Calculated properties

Crystal; Symmetry; Functional; Result
NaHf2N3; No. 164; vdW-DF-cx; "cell volume V 74.87 Å³; number of atoms in the cell 6; volume per atom 12.48 Å³"
ScAlGa; I4/mmm; DFT (PBEsol); unit-cell volume (Z = 4) 214.8 Å³
AlB2P3; No. 186; r2SCAN meta-GGA; "volume of the conventional unit cell 172.6 Å³; number of atoms in the cell 12"
LiMoO2; No. 2; HSE06 hybrid DFT; "cell volume V 145.6 Å³; number of formula units Z 4"
BaSnZrTiO6; P4mm; r2SCAN meta-GGA; "unit cell volume 140.2 Å³; number of atoms in the cell 10"
zinc blende ZnTe; -; DFT-LDA; "unit-cell volume 215.6 Å³; number of atoms in the cell 8"
NaS; P-6m2; PET-OMAD-S (machine-learned potential); "unit cell volume 89.21 Å³; number of atoms in the cell 4; volume per atom 22.30 Å³"
Sr2SbAs2; P4/mbm; r2SCAN+rVV10; "conventional cell volume 275.4 Å³; number of atoms in the cell 10"
PaN; No. 225; r2SCAN meta-GGA; volume of the conventional unit cell (8 atoms) 120.9 Å³
NaBiTi2O6; C2/m; HSE06 hybrid DFT; "unit cell volume 306.1 Å³; number of formula units Z 2"
YZrInGa; No. 216; r2SCAN+D3(BJ); "cell volume 354.1 Å³; number of formula units Z 4"
Ga2InN3; No. 164; DFT (PBE); "conventional cell volume 65.07 Å³; number of atoms in the cell 6; volume per atom 10.85 Å³"
KSrP; No. 216; PET-OMat-S (machine-learned potential); "unit cell volume 411.1 Å³; number of atoms in the cell 12"
TiVSi2; No. 26; DFT (PBEsol); "conventional cell volume 109.2 Å³; number of formula units Z 2"
CaHgZn2O4; No. 121; r2SCAN meta-GGA; "unit-cell volume 229.4 Å³; number of atoms in the cell 16"
MnO; No. 176; r2SCAN+U; volume of the conventional unit cell (Z = 6) 192.2 Å³